compound & space group & system & method & remark & result \\
\hline
cubic BiIrSe & P2$_1$3 & at a temperature of 300 K & DFT (r2SCAN) & - & cubic anharmonic force as a percentage of the harmonic force at classical thermal displacements 13; percentage contribution of four-phonon processes to the scattering of heat-carrying phonons 3; off-diagonal contribution to lattice thermal conductivity in percent 1 \\
orthorhombic Ag$_2$F$_4$Hg & Imma & - & DFT (r2SCAN) & - & ΔE(VB1–VB2) 0.07 eV \\
trigonal AgIn$_2$Sn$_2$ & P3m1 & - & PET-OMat-S (machine-learned potential) & doubtful: it relaxed to a cell whose proportions differ from the given one's by over 8% & lowest Γ-point phonon frequency excluding acoustic modes (imaginary reported as negative) 44.72 1/cm \\
hexagonal LiNbO$_2$ & P$\bar{6}$m2 & - & DFT (r2SCAN) & - & formation energy per atom -2.58 eV per atom \\